{"compound": "lead scandium antimonate (Pb2ScSbO6)", "space_group": "Pa-3", "method": "Meep, on r²SCAN with the gap of HSE06", "WGP extinction ratio at λ = 193 nm [dB]": 36.1, "transmittance of the wire-grid polarizer at 193 nm [%]": 21}